First-principles data

BaSrAg₄Pd₂ (space group C2/m, #12) (2:2 superlattice) was studied in PET-OMAD-S (machine-learned potential), where its mean atomic volume equals 22.5 Å³ per atom. Within r2SCAN with HSE06 band edges, PdGa in contact with ZnO(0001) (remark: this method failed its lab check) is found to have a barrier height ΦBn of 0.42 eV and a barrier height ΦBp of 2.08 eV.